According to hybrid DFT (HSE06), Al1 Cr1 S4 Zn1(110) in Imma, #74 (terminated by half a plane of Zn, with 2 S beneath, from the bulk band edges) has a conduction band minimum below the vacuum level of 4.15 eV. According to DFT (LDA), SrRhAs in P63/mmc has a mean density of states in a window of roughly ±0.2 eV centred on E_F of 0.900 states/eV per atom. At the DFT (r2SCAN) level, Ac3 Ga5 O14 Sn1 in P321, #150 shows a valence-band hole effective mass within the ab plane of 3.2 m₀ and a m_h* (∥ c) of 8.1 m₀. At the DFT (r2SCAN) level, α-GaPO4(01-12) shows a surface formation energy of 0.74 J/m². At the DFT (r2SCAN) level, AlB2-type TiB2(10-10) in P6/mmm, #191 (terminated by half a plane of Ti, with B beneath) shows a displacement of surface titanium atoms away from the middle of the slab of -0.13 Å. According to SCAN, C2 S1 Se1 Y4 in R3m, #160 (superlattice period 1 + 1) (remark: doubtful) has a hole effective mass (harmonic mean over directions) of 0.653 m₀. At the DFT (r2SCAN) level, Mn2 Pt4 Rh3 in C2/m, #12 shows a mean atoms-in-molecules (AIM) charge on Mn of 1.03 e, a mean atoms-in-molecules (AIM) charge on Rh of -0.05 e and a mean atoms-in-molecules (AIM) charge on Pt of -0.48 e. At the DFT (r2SCAN) level, Hf4IrPd in P4/mcc shows an intraband plasma frequency of 2.14 eV, a v_F,rms of 1.86 ×10⁵ m/s, a ρλ of 21.9 ×10⁻¹⁶ Ω m², a smallest intraband plasma frequency of 1.99 eV, a maximum plasma frequency of 2.42 eV and a resistivity–mean free path product along the best axis of 19.3 ×10⁻¹⁶ Ω m². At the SevenNet-l3i5 (machine-learned potential) level, K1 Na1 Rb1 Sb1 in P-6m2, #187 shows an E_f of -0.44 eV atom⁻¹. According to DFT (r2SCAN), Mg1 Pd4 Pt1 Sb1 in P4/mmm, #123 has a bulk modulus B_0 of 149 GPa. At the hybrid DFT (HSE06) level, a N atom occupying an O lattice site in Ag1 K2 O9 Sb3 in Pn-3, #201 (24h site at (0.04, 0.09, 0.75)) shows a transition level ε(0/−) measured from the VBM of 1.79 eV and a transition level ε(0/−) measured down from the CBM of 1.13 eV. At the OFR2 level, LuAu2 in P6/mmm (+2.4% uniaxial strain along [0001]) shows a mean density of states in a window of roughly ±0.2 eV centred on E_F of 0.581 states/eV per atom, a mean Fermi speed of 6.011 10⁵ m/s and a uniaxial tensile stress (negative in compression) of 2.493 GPa. At the MACE-MPA-0 (machine-learned potential) level, Ca1 Cu1 Si2 in P63/mmc, #194 shows an E_f of -0.26 eV atom⁻¹. According to DFT (r2SCAN), YPo in Fm-3m has an E_f of -1.12 eV atom⁻¹. At the DFT (r2SCAN) level, Al1 Cd1 O4 Rh1 in P4122, #91 shows an electron band mass of 0.44 m₀. According to DFT (r2SCAN), Rb2LiScF6 in Fm-3m has a formation energy relative to the convex hull of 0.0 meV/atom, a cohesive energy E_c of 4.84 eV atom⁻¹ and a crystal density of 3.90 g cm⁻³.